At the r2SCAN level, MgHf3N4 (Pm-3m, cubic) shows a lowest Γ-point phonon frequency excluding acoustic modes (imaginary reported as negative) of 141.2 cm^-1, an average linear CTE at 300 K of 6.039 ppm/°C, a thermodynamic Grüneisen parameter γth at 300 K of 1.715, a Cp at 300 K of 153.92 J/(mol K) and an entropy at 298.15 K of 150.08 J/(mol K).

At the r2SCAN level, ordered TaW0.5Mo0.5 (F-43m, cubic) shows a lowest Γ-point phonon frequency excluding acoustic modes (imaginary reported as negative) of 160.2 cm^-1, an average linear CTE at 300 K of 5.520 ppm/°C, a thermodynamic Grüneisen parameter γth at 300 K of 1.720, a Cp at 300 K of 48.80 J/(mol K) and an entropy at 298.15 K of 67.80 J/(mol K).

According to PET-OMAD-S (machine-learned potential), Sc2InN3 (Pmmm, orthorhombic) has a lowest Γ-point phonon frequency excluding acoustic modes (imaginary reported as negative) of 110.1 cm^-1, an average linear CTE at 300 K of 9.600 ppm/°C, a thermodynamic Grüneisen parameter γth at 300 K of 1.949, a Cp at 300 K of 121.26 J/(mol K) and an entropy at 298.15 K of 114.90 J/(mol K).

According to PBEsol, SnHfO3 (P2_1/m, monoclinic) has a lowest Γ-point phonon frequency excluding acoustic modes (imaginary reported as negative) of 72.40 cm^-1, a mean electronic dielectric constant ε∞ of 6.343, an average linear CTE at 300 K of 8.061 ppm/°C, a thermodynamic Grüneisen parameter γth at 300 K of 0.948, a Cp at 300 K of 100.85 J/(mol K) and an entropy at 298.15 K of 112.85 J/(mol K).

According to PBEsol, TaWNbRu (F-43m) has a lowest Γ-point phonon frequency excluding acoustic modes (imaginary reported as negative) of 149.2 cm^-1, an average linear CTE at 300 K of 5.787 ppm/°C, a thermodynamic Grüneisen parameter γth at 300 K of 1.836, a Cp at 300 K of 96.48 J/(mol K) and an entropy at 298.15 K of 130.52 J/(mol K).

According to PBEsol, tetragonal SiS2 (I-42d) has a lowest Γ-point phonon frequency excluding acoustic modes (imaginary reported as negative) of 114.6 cm^-1, an average linear CTE at 300 K of 10.16 ppm/°C, a thermodynamic Grüneisen parameter γth at 300 K of 0.496, a Cp at 300 K of 61.68 J/(mol K) and an entropy at 298.15 K of 71.67 J/(mol K). Experimentally, SiS2 (Ibam) has a heat capacity of 77.5 J/(mol K) (298 K) and a standard entropy of 80.3 J/(mol K) (298 K).

According to PBEsol, Ir3Si (I4/mcm, tetragonal) has a lowest Γ-point phonon frequency excluding acoustic modes (imaginary reported as negative) of 57.92 cm^-1, an average linear CTE at 300 K of 6.618 ppm/°C, a thermodynamic Grüneisen parameter γth at 300 K of 2.330, a Cp at 300 K of 94.80 J/(mol K) and an entropy at 298.15 K of 126.40 J/(mol K).

According to PBEsol, Ba2RhTaO6 (Fm-3m, cubic) has a lowest Γ-point phonon frequency excluding acoustic modes (imaginary reported as negative) of 121.8 cm^-1, an average linear CTE at 300 K of 7.222 ppm/°C, a thermodynamic Grüneisen parameter γth at 300 K of 1.558, a Cp at 300 K of 202.1 J/(mol K), an entropy at 298.15 K of 223.2 J/(mol K) and a ne − no of 0.000.

According to r2SCAN, ZrRuAl2 (F-43m) has a lowest Γ-point phonon frequency excluding acoustic modes (imaginary reported as negative) of 165.8 cm^-1, an average linear CTE at 300 K of 9.489 ppm/°C, a thermodynamic Grüneisen parameter γth at 300 K of 1.945, a Cp at 300 K of 91.08 J/(mol K) and an entropy at 298.15 K of 107.92 J/(mol K).

According to r2SCAN, InAl4As3Bi2 (Imm2, orthorhombic) has a lowest Γ-point phonon frequency excluding acoustic modes (imaginary reported as negative) of 39.57 cm^-1, an average linear CTE at 300 K of 4.501 ppm/°C, a thermodynamic Grüneisen parameter γth at 300 K of 0.565, a Cp at 300 K of 229.1 J/(mol K) and an entropy at 298.15 K of 342.7 J/(mol K).

At the r2SCAN level, ordered InP0.25As0.75 (I-42m, tetragonal) shows a lowest Γ-point phonon frequency excluding acoustic modes (imaginary reported as negative) of 56.89 cm^-1, an average linear CTE at 300 K of 4.913 ppm/°C, a thermodynamic Grüneisen parameter γth at 300 K of 0.632, a Cp at 300 K of 47.08 J/(mol K) and an entropy at 298.15 K of 73.60 J/(mol K).

According to PET-OMAD-S (machine-learned potential), Mg2SnS3 (P-3m1, trigonal) has a lowest Γ-point phonon frequency excluding acoustic modes (imaginary reported as negative) of 79.11 cm^-1, an average linear CTE at 300 K of 17.18 ppm/°C, a CTE perpendicular to c at 300 K of 16.99 ppm/°C, a linear thermal expansion coefficient parallel to the c axis at 300 K of 17.56 ppm/°C, a thermodynamic Grüneisen parameter γth at 300 K of 1.810 and a Cp at 300 K of 143.34 J/(mol K).

According to PET-OMAD-S (machine-learned potential), ordered In0.25Al0.75N (Pm, monoclinic) has a lowest Γ-point phonon frequency excluding acoustic modes (imaginary reported as negative) of 129.4 cm^-1, an average linear CTE at 300 K of 3.796 ppm/°C, a thermodynamic Grüneisen parameter γth at 300 K of 0.851, a Cp at 300 K of 33.34 J/(mol K) and an entropy at 298.15 K of 26.82 J/(mol K).

At the PBEsol level, TiMo (Cmmm, orthorhombic) shows a lowest Γ-point phonon frequency excluding acoustic modes (imaginary reported as negative) of 175.7 cm^-1, an average linear CTE at 300 K of 7.800 ppm/°C, a thermodynamic Grüneisen parameter γth at 300 K of 1.714, a Cp at 300 K of 48.60 J/(mol K) and an entropy at 298.15 K of 60.64 J/(mol K).

According to r2SCAN, α-VIr has a lowest Γ-point phonon frequency excluding acoustic modes (imaginary reported as negative) of 121.2 cm^-1, an average linear CTE at 300 K of 6.561 ppm/°C, a thermodynamic Grüneisen parameter γth at 300 K of 2.037, a Cp at 300 K of 47.38 J/(mol K) and an entropy at 298.15 K of 60.16 J/(mol K).

At the PBEsol level, SiO2 (silica) (I4_1/amd, tetragonal) shows a lowest Γ-point phonon frequency excluding acoustic modes (imaginary reported as negative) of 336.1 cm^-1, an average linear CTE at 300 K of 3.504 ppm/°C, a thermodynamic Grüneisen parameter γth at 300 K of 0.893, a Cp at 300 K of 43.29 J/(mol K) and an entropy at 298.15 K of 28.710 J/(mol K). In the lab, SiO2 (alpha quartz, P3121) shows a standard entropy of 41.8 J/(mol K). In the lab, SiO2 (amorphous, fused silica) shows a linear thermal expansion coefficient of 0.54 10⁻⁶/K (fibre). In the lab, SiO2 (quartz α) shows a heat capacity of 44.43 J/(mol K). In the lab, SiO2 (α-quartz, P3121) shows a Grüneisen parameter of 0.69 (single crystal, 298 K).

According to PBEsol, KCdSb (P4/nmm) has a lowest Γ-point phonon frequency excluding acoustic modes (imaginary reported as negative) of 36.37 cm^-1, an average linear CTE at 300 K of 24.06 ppm/°C, a CTE perpendicular to c at 300 K of 22.61 ppm/°C, a linear thermal expansion coefficient parallel to the c axis at 300 K of 26.96 ppm/°C, a thermodynamic Grüneisen parameter γth at 300 K of 1.370 and a Cp at 300 K of 75.60 J/(mol K).

According to PET-OMAD-S (machine-learned potential), V3PtN (Pm-3m, cubic) has a lowest Γ-point phonon frequency excluding acoustic modes (imaginary reported as negative) of 148.2 cm^-1, an average linear CTE at 300 K of 8.340 ppm/°C, a thermodynamic Grüneisen parameter γth at 300 K of 2.123, a Cp at 300 K of 105.10 J/(mol K) and an entropy at 298.15 K of 132.05 J/(mol K).

At the PBEsol level, Ba3BiO (Pm-3m, cubic) shows a lowest Γ-point phonon frequency excluding acoustic modes (imaginary reported as negative) of 66.24 cm^-1, an average linear CTE at 300 K of 16.23 ppm/°C, a thermodynamic Grüneisen parameter γth at 300 K of 1.558, a Cp at 300 K of 125.65 J/(mol K) and an entropy at 298.15 K of 237.85 J/(mol K).

At the PBEsol level, ordered GaP0.25As0.75 (Pm, monoclinic) shows a lowest Γ-point phonon frequency excluding acoustic modes (imaginary reported as negative) of 56.46 cm^-1, an average linear CTE at 300 K of 6.033 ppm/°C, a thermodynamic Grüneisen parameter γth at 300 K of 0.762, a Cp at 300 K of 46.04 J/(mol K) and an entropy at 298.15 K of 62.32 J/(mol K).

At the r2SCAN level, TiAgAl2 (P4/mmm, tetragonal) shows a lowest Γ-point phonon frequency excluding acoustic modes (imaginary reported as negative) of 97.47 cm^-1, an average linear CTE at 300 K of 12.06 ppm/°C, a thermodynamic Grüneisen parameter γth at 300 K of 1.770, a Cp at 300 K of 94.12 J/(mol K) and an entropy at 298.15 K of 115.96 J/(mol K).

At the r2SCAN level, Y2ZrAs3 (I4/mmm, tetragonal) shows a lowest Γ-point phonon frequency excluding acoustic modes (imaginary reported as negative) of 84.94 cm^-1, an average linear CTE at 300 K of 10.19 ppm/°C, a thermodynamic Grüneisen parameter γth at 300 K of 1.678, a Cp at 300 K of 145.62 J/(mol K) and an entropy at 298.15 K of 207.78 J/(mol K).

At the PBEsol level, LaSc2In2N5 (C2/m, monoclinic) shows a lowest Γ-point phonon frequency excluding acoustic modes (imaginary reported as negative) of 94.05 cm^-1, an average linear CTE at 300 K of 11.18 ppm/°C, a thermodynamic Grüneisen parameter γth at 300 K of 2.027, a Cp at 300 K of 211.6 J/(mol K) and an entropy at 298.15 K of 231.8 J/(mol K).

At the r2SCAN level, LaTaO4 (lanthanum tantalate) (P2/c, monoclinic) shows a lowest Γ-point phonon frequency excluding acoustic modes (imaginary reported as negative) of 104.1 cm^-1, an average linear CTE at 300 K of 7.115 ppm/°C, a thermodynamic Grüneisen parameter γth at 300 K of 1.299, a Cp at 300 K of 117.54 J/(mol K) and an entropy at 298.15 K of 125.58 J/(mol K). Experiment gives LaTaO4 (layered perovskite) a linear thermal expansion coefficient of 5.33 10⁻⁶/K (dilatometry).